Simulation summary

r2SCAN+U+rVV10 predicts that RbBa2Cr2F11 (I4/mmm) has a volume of the unit cell (32 atoms) of 523.5 Å³.
r2SCAN+D4 gives La2LiCuSi2 (P-6m2) a unit-cell volume (6 atoms) of 132.3 Å³.
PET-MAD-S 1.6+D3(BJ) (machine-learned potential) predicts that Cs₂Au₂I₃Cl₃ (Fmm2) has a unit cell volume of 1405 Å³ and a number of formula units Z of 4.
DFT (PBEsol) gives Mg₄SeO₃ (Pm3̄m) a volume of the conventional unit cell of 100.4 Å³, a number of atoms in the cell of 8 and a volume per atom of 12.54 Å³.
r2SCAN+rVV10 gives In (Cmcm) a conventional cell volume of 104.1 Å³, a number of atoms in the cell of 4 and a volume per atom of 26.03 Å³.
r2SCAN+rVV10 gives HfTiCr4 (Pmma) a cell volume of 166.0 Å³ and a number of atoms in the cell of 12.
GAM gives Cu₂HgSiSe₃S (Cm) a volume of the unit cell of 380.5 Å³ and a number of atoms in the cell of 16.
DFT (PBEsol) gives Ti3Ru2NiGa2Al (Amm2) a cell volume (18 atoms) of 258.0 Å³ and a volume per atom of 14.33 Å³.
DFT (PBE) predicts that C40 tantalum disilicide (P6₂22) has a unit-cell volume (9 atoms) of 132.4 Å³.
DFT (r2SCAN) predicts that CuW₂O₆ (R32) has a volume of the unit cell (hexagonal axes, 27 atoms) of 311.9 Å³ and a volume per atom of 11.55 Å³.
r2SCAN+rVV10 predicts that NbRu₂CoAl₂ (Pmma) has a volume of the conventional unit cell (Z = 2) of 163.1 Å³.
r2SCAN+rVV10 predicts that 3R-AgRhO₂ has a volume of the conventional unit cell (hexagonal axes) of 151.1 Å³ and a number of atoms in the cell of 12.